{"formula": "iron digermanide", "sg": "P4/mmm", "xc": "r2SCAN", "unit cell volume [Å³]": 45.90, "number of atoms in the cell": 3}
{"formula": "Pt2Te", "sg": "P6_3/mmc", "xc": "SevenNet-l3i5 (machine-learned potential)", "cell volume V (Z = 2) [Å³]": 120.9}
{"formula": "HfZrSi", "sg": "Ima2", "xc": "PET-MAD-S 1.6 (machine-learned potential)", "unit cell volume [Å³]": 228.5, "number of atoms in the cell": 12}
{"formula": "K2Mg3SiAs4", "sg": "C222", "xc": "r²SCAN+rVV10", "unit cell volume (20 atoms) [Å³]": 509.8, "volume per atom [Å³]": 25.49}
{"formula": "BeGeN2", "sg": "Pna2_1", "xc": "r²SCAN+rVV10", "unit cell volume [Å³]": 146.2, "number of atoms in the cell": 16}
{"formula": "Sn2SSe", "sg": "Pmmn", "xc": "MACE-MPA-0 (machine-learned potential)", "cell volume V [Å³]": 211.8, "number of atoms in the cell": 8}
{"formula": "HgZn4S3Se2", "sg": "I-4m2", "xc": "PBEsol", "conventional cell volume (20 atoms) [Å³]": 431.9, "volume per atom [Å³]": 21.59}
{"formula": "MgY2Ag", "sg": "P4/mmm", "xc": "PBEsol", "volume of the unit cell [Å³]": 98.12, "number of atoms in the cell": 4}
{"formula": "aluminum", "xc": "PBEsol", "cell volume (4 atoms) [Å³]": 64.93, "volume per atom [Å³]": 16.23}
{"formula": "BaLaAuTe3", "sg": "Cmcm", "xc": "HSE06", "unit cell volume [Å³]": 818.4, "number of formula units Z": 4}
{"formula": "Ba2Au", "sg": "Pnma", "xc": "r2SCAN", "unit-cell volume (Z = 4) [Å³]": 479.6}
{"formula": "MnRhO3", "sg": "R-3", "xc": "r²SCAN+rVV10", "unit-cell volume (hexagonal axes) [Å³]": 309.3, "number of formula units Z": 6}
{"formula": "Sr2HfZrO6", "sg": "Pmna", "xc": "PBE", "unit cell volume [Å³]": 280.5, "number of formula units Z": 2, "volume per atom [Å³]": 14.03}
{"formula": "PbCdTe2", "sg": "R-3m", "xc": "PBEsol", "unit-cell volume (hexagonal axes) [Å³]": 358.2, "number of formula units Z": 3}
{"formula": "In6NSbP2As2", "sg": "Cm", "xc": "r2SCAN", "volume of the conventional unit cell (Z = 2) [Å³]": 625.7, "volume per atom [Å³]": 26.07}
{"formula": "InPuVCl6", "sg": "P-31c", "xc": "r²SCAN+U+rVV10", "conventional cell volume [Å³]": 533.3, "number of formula units Z": 2}